DFT results

| Crystal | Space group | Functional | Remark | Result |
|---|---|---|---|---|
| CoCuW2P4 | P-3m1 | SevenNet-0 (machine-learned potential) | - | unit cell volume (Z = 1) 111.1 Å³ |
| Sr2PoS | #123 | r²SCAN+D3(BJ)-ATM | - | unit cell volume (4 atoms) 135.1 Å³ |
| Li3Cd | #225 | revPBE | - | unit cell volume 294.5 Å³; number of formula units Z 4 |
| MnRh2Pd6 | #12 | DFT-r2SCAN | not the ground state; doubtful | unit cell volume (18 atoms) 264.3 Å³ |